Formula; Space group; Theory; Result
monoclinic Li4Si2SeS5; No. 8; PET-OMAD-S (machine-learned potential); "unit-cell volume 474.3 Å³; number of formula units Z 2"
tetragonal Ba9Mg4H; No. 87; DFT-r2SCAN; "volume of the conventional unit cell (28 atoms) 1291 Å³; volume per atom 46.11 Å³"
monoclinic Fe4Ni5Pt; No. 12; DFT-r2SCAN; "unit cell volume 232.6 Å³; number of atoms in the cell 20"
monoclinic CsLiMgS2; No. 12; DFT-HSE06; conventional cell volume (Z = 4) 503.4 Å³
tetragonal Np3Zr3Ru4Hg2; No. 123; DFT-PBE; unit cell volume (Z = 1) 242.3 Å³
orthorhombic ZnGa2GeN4; No. 31; DFT-PBE; "volume of the unit cell 187.8 Å³; number of formula units Z 2"
orthorhombic barium metavanadate; No. 55; DFT-PBEsol; unit-cell volume (Z = 2) 230.2 Å³
tetragonal PdCd; No. 123; TM; "unit cell volume 33.30 Å³; number of formula units Z 1; volume per atom 16.65 Å³"